Calculated properties

At the r2SCAN meta-GGA level, a (10-10)-oriented surface of TiCr3Al2 (P-3m1) shows a γ_surf of 1.99 J m⁻².
According to r2SCAN meta-GGA, the (023) surface of InV2O5 (Cmcm) (ending in O over O, O, O, In and V2O) has a γ_surf of 0.84 J m⁻².
At the r2SCAN+rVV10 level, the (0001) surface of Mg2Al2Se4S (P3m1) shows a γ_surf of 0.12 J m⁻².
According to r2SCAN+rVV10, a (210)-oriented surface of Cs2HgAsI6 (Fm-3m) has a γ_surf of 0.25 J m⁻².
According to r2SCAN meta-GGA, a (010)-oriented surface of Ca2YIrO6 (P21/c) (O termination above O and Ca) has a γ_surf of 1.38 J m⁻².
At the GGA-PBEsol level, a (104)-oriented surface of MoTc2Si (P4/mmm) shows a γ_surf of 2.48 J m⁻².
At the r2SCAN meta-GGA level, the (110) surface of Hf2TcGa2 (P4/mbm) shows a γ_surf of 2.30 J m⁻².
According to r2SCAN meta-GGA, a (100)-oriented surface of Sc3Nb2Fe8Zn2 (I-4) has a γ_surf of 2.10 J m⁻².
According to DFT-LDA, the (100) surface of MgAg8In2 (C2/m) (13.9 Å film) (remark: doubtful: it includes the strain energy of another functional's geometry) has a γ_surf of 1.21 J m⁻².
At the r2SCAN+rVV10 level, a (110)-oriented surface of half-Heusler LiMgN (8.8 Å thick layer) (remark: doubtful: it includes the strain energy of another functional's geometry) shows a γ_surf of 1.66 J m⁻².
At the r2SCAN+rVV10 level, a (01-13)-oriented surface of Bi4Te (P-3m1) shows a γ_surf of 0.48 J m⁻².
According to HSE06 hybrid DFT, the (10-10) surface of YNiIn (P-62m) (6.4 Å film) (remark: doubtful: it includes the strain energy of another functional's geometry) has a γ_surf of 1.45 J m⁻².
According to r2SCAN meta-GGA, the (0001) surface of Fe3Pt4 (R3) has a γ_surf of 1.71 J m⁻².
According to r2SCAN meta-GGA, a (311)-oriented surface of Lu2ZnSe4 (Fd-3m) has a γ_surf of 0.65 J m⁻².
According to r2SCAN+SOC, a (0001)-oriented surface of Ti2TaMo2 (R-3m) (9.2 Å thick layer) has a γ_surf of 2.49 J m⁻².
According to r2SCAN+rVV10, a (11-23)-oriented surface of Zn5TeSe4 (R3m) has a γ_surf of 0.60 J m⁻².
At the GGA-PBEsol level, a (213)-oriented surface of LaOsGe3 (I4mm) shows a γ_surf of 1.40 J m⁻².
At the r2SCAN meta-GGA level, a (111)-oriented surface of full-Heusler Co2VGa (a half layer of Ga termination above Co) shows a γ_surf of 2.84 J m⁻².
At the r2SCAN meta-GGA level, a (110)-oriented surface of RuRh2Pd (P4/mmm) (7.6 Å thick layer) shows a γ_surf of 2.52 J m⁻².
According to r2SCAN+rVV10, the (210) surface of CsI3 (Pnma) has a γ_surf of 0.18 J m⁻².
According to r2SCAN meta-GGA, a (001)-oriented surface of MgZr2O5 (Cmcm) has a γ_surf of 1.12 J m⁻².
At the r2SCAN meta-GGA level, a (113)-oriented surface of HfMoAl6 (P4/mmm) shows a γ_surf of 1.75 J m⁻².
According to r2SCAN meta-GGA, a (001)-oriented surface of NiFe8Ga7Te8O48 (C2) (remark: may be polar) has a γ_surf of 1.87 J m⁻².
At the r2SCAN meta-GGA level, the (010) surface of Co7Ge3 (C2/m) shows a γ_surf of 1.56 J m⁻².
According to r2SCAN meta-GGA, a (111)-oriented surface of Pd3CdH (Pm-3m) has a γ_surf of 1.15 J m⁻².
At the r2SCAN+rVV10 level, a (100)-oriented surface of CdBeSe2 (Pna21) shows a γ_surf of 0.51 J m⁻².
According to r2SCAN meta-GGA, a (11-2)-oriented surface of LiNb2O5 (Cc) has a γ_surf of 0.85 J m⁻².
According to HSE06 hybrid DFT, a (100)-oriented surface of MgNi2Si2 (I4/mmm) (7.6 Å thick layer) (remark: doubtful: it includes the strain energy of another functional's geometry) has a γ_surf of 1.38 J m⁻².
At the GGA-PBEsol level, a (100)-oriented surface of SrPd2Al (Pmmn) (8.6 Å thick layer) shows a γ_surf of 1.15 J m⁻².
At the r2SCAN+rVV10 level, a (010)-oriented surface of CaCo2SiO6 (C2/m) (non-spin-polarized) shows a γ_surf of 2.01 J m⁻².
According to r2SCAN+rVV10, a (10-10)-oriented surface of 2H-InAs (InAs termination above InAs) has a γ_surf of 0.61 J m⁻². Measurements on InAs (F-43m) find a surface energy of 0.43 J/m² (single crystal, (110) face, indentation).
At the r2SCAN meta-GGA level, a (100)-oriented surface of HfTi2N (Cmmm) (HfTi2N termination above HfTi2N) shows a γ_surf of 2.06 J m⁻².